Compound, Symmetry, Method, Result
CuInGa₃, P2₁/m, r²SCAN, cell volume V (Z = 2) 177.8 Å³; volume per atom 17.78 Å³
BaMg₂Sb₂, P3̄m1, GGA-PBEsol, unit cell volume 158.2 Å³; number of formula units Z 1
Ba2CaGe2, Pnma, r²SCAN, cell volume 1333 Å³; number of formula units Z 8; volume per atom 33.32 Å³
Al₇GaN₄P₄, Pm, PET-OMat-S+D3(BJ) (machine-learned potential), volume of the unit cell 237.0 Å³; number of formula units Z 1; volume per atom 14.81 Å³
BaCaP4O12, P21/c, r²SCAN, unit cell volume 1023 Å³; number of formula units Z 4; volume per atom 14.21 Å³
V₅CrSi₂, P4̄m2, SevenNet-0 (machine-learned potential), conventional cell volume 102.1 Å³; number of atoms in the cell 8; volume per atom 12.76 Å³
Mg₅S₃SeTe, R3m, PET-OMat-S (machine-learned potential), volume of the conventional unit cell (hexagonal axes) 776.9 Å³; number of formula units Z 3
TiSn, P3̄m1, PET-OMat-S (machine-learned potential), unit cell volume (Z = 2) 97.97 Å³; volume per atom 24.49 Å³
InTiSBr₅, P2₁, r²SCAN+rVV10, volume of the conventional unit cell 457.9 Å³; number of atoms in the cell 16
Na₂Pt₃P, P4₃32, r²SCAN, conventional cell volume (24 atoms) 387.6 Å³
orthorhombic tin selenide, Pnma, revPBE+D3, volume of the unit cell (8 atoms) 204.5 Å³; volume per atom 25.56 Å³
Nb₂WTiO₈, Cmmm, SevenNet-0 (machine-learned potential), volume of the unit cell (Z = 2) 288.2 Å³
NaGaSn, P6₃/mmc, HSE, unit cell volume 168.5 Å³; number of atoms in the cell 6
beta′-AgZn, -, r²SCAN, unit cell volume 30.98 Å³; number of atoms in the cell 2
La₂Gd₂Cu₂TiO₁₀, P2₁/c, r²SCAN+U, unit cell volume (34 atoms) 428.4 Å³
SiO2, P6222, DFT-LDA, cell volume (9 atoms) 120.8 Å³
Y2Sc2AlN5, R3m, r²SCAN, "cell volume (hexagonal axes, 30 atoms) 361.3 Å³"
SO2, Aea2, r²SCAN+D4, volume of the conventional unit cell 209.3 Å³; number of atoms in the cell 12
2H-SnS2, P-3m1, r²SCAN+rVV10, cell volume V 69.24 Å³; number of atoms in the cell 3; volume per atom 23.08 Å³
YAuOTe, Cmme, HSE, volume of the conventional unit cell 333.9 Å³; number of atoms in the cell 16; volume per atom 20.87 Å³
K₄(CO₃)(O₂), P1̄, GGA-PBEsol, conventional cell volume 366.6 Å³; number of atoms in the cell 20
Ba₃SrZn₃Cl₁₄, P31m, SevenNet-l3i5 (machine-learned potential), volume of the conventional unit cell (21 atoms) 558.7 Å³
Mo₃C₂, P6₃/mmc, r²SCAN, volume of the unit cell 115.3 Å³; number of atoms in the cell 10
Ag₂BiPO₆, C2/m, GGA-PBEsol, unit cell volume (Z = 4) 553.6 Å³